Computed values

Q: What does PBEsol+DMFT give for Li8Cr (I4/mmm, No. 139)?
A: The largest long-lived d-shell local moment in the paramagnetic state is 4.801 Bohr magnetons and the maximum instantaneous local moment of a d shell is 4.823 Bohr magnetons.

Task: estimate the PBEsol+DMFT result for ordered Mg0.5Zn0.5Rh (Fm-3m, No. 225).
Answer: largest long-lived d-shell local moment in the paramagnetic state 0.064 Bohr magnetons, maximum instantaneous local moment of a d shell 1.035 Bohr magnetons and quasiparticle mass renormalization 1.166

Task: estimate the PBEsol+DMFT result for a neutral missing Zr atom (VZr) in Nb5ZrN6 (R32, No. 155) (48-atom cell).
Answer: largest long-lived d-shell local moment in the paramagnetic state 0.098 Bohr magnetons and maximum instantaneous local moment of a d shell 1.576 Bohr magnetons

Task: estimate the PBEsol+DMFT result for a neutral Mo vacancy (next to 2 Co, 10 Mo and 2 Ti) in TiMo6Co (C2/m) (24-atom cell).
Answer: largest long-lived d-shell local moment in the paramagnetic state 0.892 Bohr magnetons and maximum instantaneous local moment of a d shell 1.778 Bohr magnetons